Computed values

Calculations on Cu2CdO4 (space group I41/a) with r2SCAN + spin-orbit coupling (remark: The undoped crystal's own electrons and holes change the coefficient by 10 μV/K or more up to 10¹⁹ per cm³ at 600 K and up to 10²⁰ at 900 K, and the second set's often at heavier doping and lower temperature too. Those values, of which some even have their sign reversed, hang on the gap, and on giving electrons and holes the same relaxation time. r2SCAN usually makes a gap too narrow. HSE06 gives these bands a gap of 1.76 eV) yield a relaxation-time-normalized electrical conductivity of the undoped crystal at 300 K of 3.2e-05 ×10¹⁸ per Ω m s, a relaxation-time-normalized electrical conductivity of the undoped crystal at 600 K of 0.029 ×10¹⁸ per Ω m s and a relaxation-time-normalized electrical conductivity of the undoped crystal at 900 K of 0.34 ×10¹⁸ per Ω m s. Calculations on tetragonal AgNaO (space group I4/mmm) with DFT-r2SCAN yield an E_hull of 0.0 meV per atom, a cohesive energy (E_coh) of 3.17 eV atom⁻¹ and a ρ_calc of 4.77 g/cm³. With DFT-HSE06, we obtain for a nanosheet of americium oxybromide (AmOBr) (+1.5% biaxial strain in its plane) (remark: doubtful) an E_vac − E_CBM of 4.4 eV. With DFT-r2SCAN, we obtain for tetragonal AlBaGaPd₂ (space group P4/nmm) (remark: metallic, and in good metals electrons carry most of the heat) a Pugh's ratio B/G of 4.04, a longitudinal elastic wave velocity (vl) of 3.31 km/s, a transverse sound velocity of 1.43 km/s, a Debye velocity of 1.61 km/s, a Debye temperature of 173 K and a minimal lattice thermal conductivity (k_min) of 0.44 W/mK. Calculations on monoclinic Au₈NiZn₂ (space group C2/m) with DFT-r2SCAN yield a net magnetization of 0.0 μB/atom. With r2SCAN+rVV10 shifted to the HSE06 gap, we obtain for triclinic C₈H₁₀CuN₈O₆ (space group P1̄) an index of refraction at 589 nm along a principal axis tilted 50° from a of 1.65, a refractive index at 22° from [001] at a wavelength of 589 nm of 1.79 and a refractive index n at 30° from [010] (λ = 589 nm) of 1.92. Calculations on tetragonal Al₂MgN₄Si (space group I4̄2m) (temperature: 300, mass of: Mg, mass: 137.0) with Boltzmann equation in r2SCAN, with Mg's mass set to 137 yield an orientation-averaged phonon thermal conductivity at 300 K from the Boltzmann transport equation using r²SCAN and a modified mass for one element of 61.44 W/mK, a lattice thermal conductivity along the most conductive direction at 300 K (BTE, r2SCAN, atomic mass of one element changed) of 63.67 W/mK, a lowest directional κL at 300 K (r2SCAN, phonon BTE, mass of one element altered) of 56.98 W/mK, a κL,max/κL,min at 300 K (r²SCAN, BTE, mass of one element modified) of 1.12, a κ_lat (avg., isotopically pure, 300 K, r2SCAN-BTE, mass of one element modified) of 67.00 W/mK and a mean relative phonon linewidth at 300 K (BTE, r2SCAN, one element's mass changed) of 0.37 %. With DFT-HSE06, we obtain for the point defect Hᵢ in monoclinic As₃SbSe₆ (space group P2₁/m) a (+/-) thermodynamic transition level above the valence band edge of 0.76 eV and a (+/-) thermodynamic transition level below the conduction band edge of 0.18 eV. With DFT-r2SCAN, we obtain for trigonal CNS₂V₄ (space group P3̄m1) a closest V–C contact distance of 2.06 Å, a closest V–N contact distance of 2.07 Å and a closest V–S contact distance of 2.47 Å. Calculations on Cs3Na2HgF9 (space group P-3m1) with DFT-r2SCAN yield a magnitude of the Hg spin magnetic moment with spin-orbit coupling of 0.50 Bohr magnetons and a total spin moment M_spin with spin–orbit coupling (SOC) of 1.96 μB per formula unit. Calculations on tetragonal Al₂CrPd (space group P4/mmm) with DFT-r2SCAN yield an E_f of -0.5 eV atom⁻¹. Calculations on rhombohedral LaS₆Y₃ (space group R3̄) with r2SCAN+rVV10 yield a net magnetization of 0.0 μB/atom. Calculations on orthorhombic AuNSr₂ (space group Cmcm) with r2SCAN, with independent particles yield an imaginary part of the film's refractive index at 193 nm of 0.88 and a film refractive index at 193 nm of 1.22. With DFT-r2SCAN, we obtain for Nb5ZnSb2 (space group I4/mcm) a number of electrons in occupied 5p states per Sb atom of 3.4 and a mean energy of the filled antimony 5p states measured from the Fermi level of -4.28 eV. Calculations on tetragonal F₇KNi₂Rb₂ (space group I4/mmm) with r2SCAN+U shifted to the HSE06 gap yield a long-wavelength index of refraction of 1.51, an ε∞ of 2.27, a RI at 589 nm of 1.52, a double refraction at long wavelengths of 0.002, a 589 nm birefringence of 0.002 and an Abbe's number of 74. With r2SCAN+U, we obtain for triclinic BaFeO₈S₂ (space group P1̄) (at 300 K) a frequency at which the normalised accumulated lattice thermal conductivity reaches 50% of 56 cm⁻¹ and a frequency at which the normalised accumulated lattice thermal conductivity reaches 90% of 163 cm⁻¹.